DFT results

compound	theory	remark	result
P-4m2 Ga2AsP(100) [zincblende (110)]/F-43m GaP(110) junction	r2SCAN+rVV10	not checked against measurements	valence band lineup (Ga2AsP measured from GaP) 0.33 eV; conduction band lineup (Ga2AsP measured from GaP) -0.06 eV
Fm-3m PbSe(111)/P6_3/mmc WS2(0001) junction	r2SCAN+rVV10 with HSE06 band edges	-	valence band lineup (PbSe measured from WS2) 1.02 eV
R-3m Bi2Se3(0001)/Cmce LaOS(110) junction	r2SCAN+rVV10 with HSE06 band edges	-	valence band lineup (Bi2Se3 measured from LaOS) -1.10 eV
Pnma SrZrO3(001)/P-4m2 AlInP2(100) [zincblende (110)] junction	r2SCAN+rVV10 with HSE06 band edges	-	valence band lineup (SrZrO3 measured from AlInP2) -2.98 eV; conduction band lineup (SrZrO3 measured from AlInP2) 0.134 eV
R-3 In6WO12(0001) on Fm-3m Mg2Sn(111)	r2SCAN+rVV10 with HSE06 band edges	-	valence band lineup (In6WO12 measured from Mg2Sn) -4.15 eV; conduction band lineup (In6WO12 measured from Mg2Sn) -0.47 eV
Fm-3m LiCl(100)/F-43m AlP(100) junction	r2SCAN+rVV10 with HSE06 band edges	-	valence band lineup (LiCl measured from AlP) -3.12 eV; conduction band lineup (LiCl measured from AlP) 2.51 eV
I4/mmm Sr4P2O(101) on P63mc CdSe(10-10)	r2SCAN+rVV10 with HSE06 band edges	-	valence band lineup (Sr4P2O measured from CdSe) 0.409 eV; conduction band lineup (Sr4P2O measured from CdSe) 0.857 eV
I4/mmm Ba4As2O(001) on R-3m LiRhO2(0001)	r2SCAN+rVV10 with HSE06 band edges	-	valence band lineup (Ba4As2O measured from LiRhO2) 2.62 eV; conduction band lineup (Ba4As2O measured from LiRhO2) 0.37 eV